Calculated properties

crystal, space group, theory, result
Pd5IrSe12, "C2/m, No. 12", r²SCAN+rVV10, per-atom electron population of the occupied Pd(4d) states 8.7; DOS-weighted average of E − EF over occupied Pd 4d states -4.04 eV; per-atom electron population of the occupied Ir(5d) states 7.6; DOS-weighted average of E − EF over occupied Ir 5d states -2.78 eV; per-atom electron population of the occupied Se(4p) states 4.3; DOS-weighted average of E − EF over occupied Se 4p states -3.39 eV
rubidium indium molybdate (RbInMo2O8), "Pnma, No. 62", DFT-r2SCAN, per-atom electron population of the occupied Rb(4p) states 6.0; occupied Rb 4p band centre relative to the VBM -7.98 eV; per-atom electron population of the occupied In(5s) states 0.5; occupied In 5s band centre relative to the VBM -5.18 eV; per-atom electron population of the occupied In(5p) states 0.7; occupied In 5p band centre relative to the VBM -3.53 eV